Computed values

## TlCu2Se2 (I4/mmm)
GGA-PBE results
unit-cell volume (Z = 2): 218.8 Å³
volume per atom: 21.88 Å³

## CuSc2S4 (Fd-3m)
r²SCAN results
unit cell volume: 1119 Å³
number of formula units Z: 8
volume per atom: 19.98 Å³

## Te3Se4 (C2/m)
rev-vdW-DF2 results
cell volume V: 417.2 Å³
number of atoms in the cell: 14

## Li6TaBiO8 (Fmm2)
GGA-PBEsol results
unit cell volume: 1248 Å³
number of atoms in the cell: 128

## ZnSn4SeTe4 (I4mm)
r²SCAN results
volume of the conventional unit cell: 597.5 Å³
number of atoms in the cell: 20
volume per atom: 29.87 Å³

## IrPt (C2/m)
revTPSS results
cell volume (24 atoms): 348.0 Å³

## CuTe2Cl (P21/c)
PET-OMAD-S+D3(BJ) (machine-learned potential) results
remark: doubtful: it relaxed to a cell whose proportions differ from the given one's by over 8%
unit-cell volume (Z = 4): 373.8 Å³
volume per atom: 23.36 Å³

## Ba2GaSe4 (P21/c)
rev-vdW-DF2 results
conventional cell volume: 1763 Å³
number of atoms in the cell: 56

## LaTa2NbN6 (P21/c)
r²SCAN results
unit cell volume (Z = 8): 1046 Å³

## RuZn4Cd2 (I4/mmm)
MACE-MPA-0 (machine-learned potential) results
unit-cell volume (14 atoms): 245.0 Å³

## KAg3ZrSe2S2 (Cmm2)
B3LYP results
remark: doubtful: it relaxed to a cell whose proportions differ from the given one's by over 8%
volume of the unit cell (18 atoms): 553.9 Å³

## phosphorus pentasulfide (P31m)
r2SCAN+rVV10 results
cell volume: 183.9 Å³
number of atoms in the cell: 7

## PdCuIn4 (I422)
GGA-PBE results
conventional cell volume (Z = 2): 248.1 Å³

## iridium(III) sulfide (Pbcn)
r²SCAN results
volume of the conventional unit cell: 316.0 Å³
number of atoms in the cell: 20

## Ti2Ru (I4/mmm)
SCAN results
unit cell volume: 89.93 Å³
number of atoms in the cell: 6

## MgNiF6 (R-3)
r²SCAN results
conventional cell volume (hexagonal axes, Z = 3): 263.3 Å³
volume per atom: 10.97 Å³